Sn2SeS3 (space group Cm)
functional: HSE06
electronic permittivity: 6.95
refractive index: 2.64
birefringence: 0.499
reflectance below the gap: 0.203
electronic polarisability: 22.8 Å³ per formula unit

Rh6PtSn (space group C2/m)
functional: r²SCAN
magnetisation: 0.11 T
spin polarisation at Fermi level: 9 %

CaYCu2Sn2 (space group P-3m1)
functional: r²SCAN+D3(BJ)
volume: 21.9 Å³/atom

Ba2CoZnO2S2 (space group P3m1), +1.2% biaxial strain in the (0001) plane
functional: MACE-MPA-0 (machine-learned potential)
energy relative to the unstrained cell: 1.937 meV/atom
mean in-plane stress, positive in tension: 1.156 GPa

YHg (space group Pm-3m)
functional: r²SCAN
density: 9.45 g/cm³
energy above competing phases: -50 meV/atom
cohesive energy: 2.88 eV/atom
states at Fermi level: 0.675 per eV per atom

Ta2V3Ir (space group P63/mmc)
functional: r²SCAN
states at the Fermi level: 0.82 per eV per atom

Nb3In (space group Pm-3n), at 12 GPa
functional: r²SCAN
lattice constant a: 5.195 Å
density: 9.324 g/cm³
mean distance to the nearest neighbour: 2.674 Å
shortest distance from In to its first shell of neighbours: 2.904 Å
longest distance from In to its first shell of neighbours: 2.904 Å
change in volume: -6.345 %
experiment: Nb3In (A15, Pm-3n) at ambient pressure: a = 5.303 Å

Sb2S3 (space group P21/c)
functional: r²SCAN+SOC
valence spin splitting: 0.00 meV
valence spin splitting coefficient α: 0.00 eV Å
conduction spin splitting: 0.00 meV
conduction spin splitting coefficient α: 0.00 eV Å